Computed values

With r2SCAN, we obtain for orthorhombic VIrB₃ (Cmcm) a reflectivity at 450 nm of 52 %, a reflectivity at 550 nm of 51 %, a reflectivity at 633 nm of 53 % and a reflectivity at 650 nm of 53 %. With r2SCAN, we obtain for tetragonal Sr₂Pt₄Zn₃Ga (P-4m2) a reflectivity at 450 nm of 52 %, a reflectivity at 550 nm of 64 %, a reflectivity at 633 nm of 64 % and a reflectivity at 650 nm of 64 %. Calculations on tetragonal Zr₂WPt (P4/mmm) with r2SCAN yield a reflectivity at 450 nm of 61 %, a reflectivity at 550 nm of 60 %, a reflectivity at 633 nm of 57 % and a reflectivity at 650 nm of 57 %. Calculations on trigonal NiPd₂Zn₃ (P-3m1) with r2SCAN yield a reflectivity at 450 nm of 53 %, a reflectivity at 550 nm of 57 %, a reflectivity at 633 nm of 56 % and a reflectivity at 650 nm of 56 %. Calculations on orthorhombic Y₄Ir₃Ga (Pmm2) with r2SCAN yield a reflectivity at 450 nm of 55 %, a reflectivity at 550 nm of 56 %, a reflectivity at 633 nm of 58 % and a reflectivity at 650 nm of 58 %. With r2SCAN, we obtain for Au8Ga (Immm) a reflectivity at 450 nm of 47 %, a reflectivity at 550 nm of 63 %, a reflectivity at 633 nm of 82 % and a reflectivity at 650 nm of 83 %. Calculations on GeIrO4 (Cmmm) with r2SCAN yield a reflectivity at 450 nm of 21 %, a reflectivity at 550 nm of 16 %, a reflectivity at 633 nm of 11 % and a reflectivity at 650 nm of 11 %. With r2SCAN, we obtain for rhombohedral SrIrGa₂ (R-3m) a reflectivity at 450 nm of 53 %, a reflectivity at 550 nm of 54 %, a reflectivity at 633 nm of 57 % and a reflectivity at 650 nm of 57 %. Calculations on tetragonal Mg₂IrAg (P4/mmm) with r2SCAN yield a reflectivity at 450 nm of 52 %, a reflectivity at 550 nm of 60 %, a reflectivity at 633 nm of 65 % and a reflectivity at 650 nm of 65 %. With r2SCAN, we obtain for L10 PdZn (P4/mmm) a reflectivity at 450 nm of 47 %, a reflectivity at 550 nm of 55 %, a reflectivity at 633 nm of 62 % and a reflectivity at 650 nm of 63 %. Calculations on orthorhombic ZrNbAs (Pmmn) with r2SCAN yield a reflectivity at 450 nm of 53 %, a reflectivity at 550 nm of 54 %, a reflectivity at 633 nm of 53 % and a reflectivity at 650 nm of 53 %. With r2SCAN, we obtain for Y3Ga (Immm) a reflectivity at 450 nm of 52 %, a reflectivity at 550 nm of 54 %, a reflectivity at 633 nm of 51 % and a reflectivity at 650 nm of 51 %. Calculations on AgZn3 (P63/mmc) with r2SCAN yield a reflectivity at 450 nm of 72 %, a reflectivity at 550 nm of 65 %, a reflectivity at 633 nm of 59 % and a reflectivity at 650 nm of 57 %. Calculations on orthorhombic SrPtGa (Pnma) with r2SCAN yield a reflectivity at 450 nm of 44 %, a reflectivity at 550 nm of 50 %, a reflectivity at 633 nm of 47 % and a reflectivity at 650 nm of 47 %. With r2SCAN, we obtain for tetragonal ZrPdAl₅ (P4/mmm) a reflectivity at 450 nm of 48 %, a reflectivity at 550 nm of 50 %, a reflectivity at 633 nm of 52 % and a reflectivity at 650 nm of 52 %. Calculations on tetragonal WNi₄Pt₄ (I4/mmm) with r2SCAN yield a reflectivity at 450 nm of 69 %, a reflectivity at 550 nm of 69 %, a reflectivity at 633 nm of 68 % and a reflectivity at 650 nm of 68 %. With r²SCAN+rVV10, we obtain for AuAlSe2 (P21/m) a reflectivity at 450 nm of 21 %, a reflectivity at 550 nm of 19 %, a reflectivity at 633 nm of 20 % and a reflectivity at 650 nm of 20 %. With r2SCAN, we obtain for Au3Bi (Pmmn) a reflectivity at 450 nm of 62 %, a reflectivity at 550 nm of 60 %, a reflectivity at 633 nm of 62 % and a reflectivity at 650 nm of 63 %. Calculations on tetragonal La₂Ni₃AuAs₄ (P-4m2) with r2SCAN yield a reflectivity at 450 nm of 42 %, a reflectivity at 550 nm of 45 %, a reflectivity at 633 nm of 49 % and a reflectivity at 650 nm of 49 %. Calculations on monoclinic CuPdSe₄ (C2/m) with r2SCAN yield a reflectivity at 450 nm of 69 %, a reflectivity at 550 nm of 72 %, a reflectivity at 633 nm of 71 % and a reflectivity at 650 nm of 71 %. With r2SCAN, we obtain for Hf4InSiC2 (P-6m2) a reflectivity at 450 nm of 45 %, a reflectivity at 550 nm of 50 %, a reflectivity at 633 nm of 56 % and a reflectivity at 650 nm of 56 %. With r2SCAN, we obtain for hexagonal Y₃AgGa₃Ge₂ (P-62m) a reflectivity at 450 nm of 57 %, a reflectivity at 550 nm of 54 %, a reflectivity at 633 nm of 52 % and a reflectivity at 650 nm of 51 %. With r2SCAN, we obtain for LaNiRhGa2 (P4/nmm) a reflectivity at 450 nm of 53 %, a reflectivity at 550 nm of 58 %, a reflectivity at 633 nm of 55 % and a reflectivity at 650 nm of 55 %. With r2SCAN, we obtain for C15 LuRh2 (Fd-3m) a reflectivity at 450 nm of 59 %, a reflectivity at 550 nm of 61 %, a reflectivity at 633 nm of 68 % and a reflectivity at 650 nm of 69 %.